First-principles data

r2SCAN+rVV10 run on NaTlNpS3 (P21/m, no. 11) finished: crystal binding energy relative to isolated atoms = 4.35 eV atom⁻¹, density = 6.21 g/cm^3, ΔHf (incl. SOC) = -1.380 eV atom⁻¹
r2SCAN+rVV10 run on KNa2NpI6 (R3, no. 146) finished: crystal binding energy relative to isolated atoms = 3.14 eV atom⁻¹, density = 4.35 g/cm^3, ΔHf (incl. SOC) = -1.424 eV atom⁻¹
r²SCAN run on LaCeAsO2 (I4mm, no. 107) finished: crystal binding energy relative to isolated atoms = 6.26 eV atom⁻¹, density = 6.66 g/cm^3
r²SCAN run on Ce3FeAlS7 (P63, no. 173) finished: crystal binding energy relative to isolated atoms = 5.30 eV atom⁻¹, density = 4.53 g/cm^3
AFQMC run on MgS2 (R-3m) finished: crystal binding energy relative to isolated atoms = 3.586 eV atom⁻¹